Computed values

The neutral Mg vacancy in MgO6SiY2 (R-3, rhombohedral) (supercell size: 40 atoms, reference: pure elements) was studied in GGA-PBEsol, where its formation energy equals 8.16 eV.
Within r²SCAN, Tb18DyOs35Si36 (C2) is found to have a formation energy of -0.77 eV/atom.
Cu3P11 (Cm, monoclinic) was studied in r²SCAN (remark: signs depend on the cell's orientation), where its Pockels coefficient (r62) equals 1.35 pm/V, its Pockels coefficient (r21) equals 1.30 pm/V, its Pockels coefficient (r42) equals -0.91 pm/V, its Pockels coefficient (r11) equals -0.67 pm/V, its Pockels coefficient (r23) equals -0.65 pm/V and its Pockels coefficient (r33) equals -0.64 pm/V.
Within GGA-PBEsol, LiCuSiS3 (P1) (2 + 2 superlattice) is found to have an electron effective mass of 0.30 m_e.